## W2O7 [R3]
r2SCAN meta-GGA results
cell volume (hexagonal axes, 54 atoms): 817.0 Å³
volume per atom: 15.13 Å³

## SrAl3Si [I4mm]
GGA-PBEsol results
cell volume (Z = 2): 208.4 Å³
volume per atom: 20.84 Å³

## In4Al3N2As5 [R3m]
GFN1-xTB (tight binding) results
cell volume (hexagonal axes, Z = 3): 899.5 Å³

## Hf4Sc2FeSb2 [Amm2]
SCAN results
cell volume (Z = 2): 366.8 Å³

## Ta2NbWSe6 [R3]
r2SCAN meta-GGA results
remark: doubtful: it relaxed to a cell whose proportions differ from the given one's by over 8%
cell volume (hexagonal axes, Z = 3): 616.7 Å³

## GeSi2O6 [C2]
r2SCAN meta-GGA results
cell volume: 232.0 Å³
number of formula units Z: 2
volume per atom: 12.89 Å³

## Ru2CuAl3 [P2/m]
MACE-MPA-0 (machine-learned potential) results
cell volume (6 atoms): 80.69 Å³
volume per atom: 13.45 Å³

## K3NaBaW3O12 [Ia-3]
r2SCAN meta-GGA results
cell volume (160 atoms): 2856 Å³